Simulation summary

We ran PBEsol on monoclinic barium lanthanum niobium oxide (Ba₂LaNbO₆) (C2/m, No. 12) (uniaxially strained by +2% along [100]) and found that its elastic strain energy is 2.918 meV atom⁻¹ and its uniaxial stress (tension positive) is 2.921 GPa.
When a selenium-site vacancy (V_Se) in tetragonal CuYOSe (P4/nmm, No. 129) is calculated with r2SCAN with HSE06 band edges, the zero-phonon line energy E_ZPL for capture of a hole by the defect with charge -1 is 2.00 eV, the reorganization energy for hole capture by the q = -1 defect is 0.49 eV, the mean energy of the phonons coupled to hole capture by a centre of charge -1 is 17 meV, the Huang–Rhys factor S (lower bound, hole capture, q = -1) is 27.9 and the PL band maximum ħω_max for radiative capture of a VBM hole in charge state -1 is 1.52 eV.
When PbTaS2 (P63/mmc) is calculated with r2SCAN, the 6s-projected electron count per Pb site in the occupied bands is 1.8, the mean energy of the filled lead 6s states measured from the Fermi level is -8.23 eV, the 6p-projected electron count per Pb site in the occupied bands is 2.0, the 5d-projected electron count per Ta site in the occupied bands is 4.0, the 3p-projected electron count per S site in the occupied bands is 4.5 and the mean energy of the filled sulfur 3p states measured from the Fermi level is -3.97 eV.
When trigonal barium scandium gold antimonide (BaScAu₂Sb₂) (P-3m1, No. 164) is calculated with r2SCAN+rVV10, the Im ε_inter at ħω = 0.5 eV is 14, the Im ε_inter at ħω = 0.75 eV is 13, the Im ε_inter at ħω = 1 eV is 13, the Im ε_inter at ħω = 1.25 eV is 13, the Im ε_inter at ħω = 1.5 eV is 23 and the Im ε_inter at ħω = 2 eV is 19.
When orthorhombic intermetallic Ti₆Ru₅Ga (Immm, No. 71) is calculated with r2SCAN, the Im ε_inter at ħω = 3 eV is 29 and the Im ε_inter at ħω = 5 eV is 13.
We ran r2SCAN on Cu3GeSe2S2 (Fmm2) and found that its 3d-projected electron count per Cu site in the occupied bands is 9.7, its mean energy of the filled copper 3d states measured from the Fermi level is -2.22 eV, its 4s-projected electron count per Ge site in the occupied bands is 1.3, its mean energy of the filled germanium 4s states measured from the Fermi level is -10.11 eV, its 4p-projected electron count per Ge site in the occupied bands is 2.2 and its 4p-projected electron count per Se site in the occupied bands is 4.6.
We ran r2SCAN on MnCoNi6 (P4/mmm) and found that its magnetic moment per atom is 1.3 μB per atom.
We ran r2SCAN, with faces that a learned potential relaxed and DFT didn't on orthorhombic samarium iron cobalt boride (SmFe₂Co₂B) (Cmm2, No. 35) (face: (0 0 1)) and found that its 5 nm particle formation energy from slabs optimized with a machine learning potential rather than DFT is 0.049 eV/atom.
When Hf2ZrPd4As4 (Pm) is calculated with r2SCAN, the second-order elastic constant C11 is 175 GPa, the second-order elastic constant C12 is 102 GPa, the second-order elastic constant C13 is 89.7 GPa, the second-order elastic constant C22 is 200 GPa, the second-order elastic constant C23 is 113 GPa and the second-order elastic constant C33 is 244 GPa.
We ran r2SCAN+rVV10 on SnGeSe4 (P-42c) (at 300 K) and found that its intragranular κ_lat along the a axis (grain size 100 nm) is 1.2 W/(m K), its lattice thermal conductivity κL of an individual 100 nm crystallite along the b axis is 1.2 W/(m K) and its c-axis lattice thermal conductivity of a single 100 nm grain is 1.4 W/(m K).
When cubic iridium rhodium copper silicide (IrRhCuSi) (F-43m, No. 216) is calculated with PBEsol, the frequency of the lowest Γ-point optical mode (negative values denote imaginary frequencies) is 169.8 cm-1, the electron-phonon coupling parameter is 0.165 and the electronic mean free path ℓ at 300 K is 21.35 nm.
We ran HSE06 on trigonal barium magnesium iridium oxide (Ba₃MgIr₂O₉) (P-3m1, No. 164) and found that its calculated electronic band gap is 0.0 eV.
When orthorhombic cesium copper antimonide (Cs₂CuSb) (Cmcm, No. 63) is calculated with r2SCAN+rVV10, the Cu NQCC (absolute value) is 47.8 MHz, the position of the highest-frequency peak in the copper NQR spectrum is 24.1 MHz, the principal component of the electric field gradient at the antimony site is -2.39 ×10²¹ V/m², the Sb quadrupolar asymmetry parameter ηQ is 0.47, the Sb NQCC (absolute value) is 31.4 MHz and the position of the highest-frequency peak in the antimony NQR spectrum is 9.07 MHz.
We ran r2SCAN on rhombohedral aluminum oxide (Al₂O₃) (R-3, No. 148) and found that its convex hull distance ΔE_hull is 79 meV atom⁻¹, its atomization energy per atom is 6.37 eV/atom and its density is 3.79 g/cc. As measured, Al2O3 (phase not stated) has a cohesive energy of 734.05 kcal/mol (enthalpy of atomisation at 298.15 K) and a density of 3.9 g/cm³ (fiber).
We ran r2SCAN+rVV10 on Zr(0001) on top of MgAl₂Se₄(0001) and found that its shortest distance across the interface is 2.70 Å and its dipole potential step across the interface is 0.84 eV.
We ran r2SCAN with HSE06 band edges on a germanium-site vacancy (V_Ge) in half-Heusler PtTiGe (in the growth regime where the defect forms most readily) (remark: further charges may be stable) and found that its defect formation enthalpy with the Fermi energy at midgap is 3.14 eV.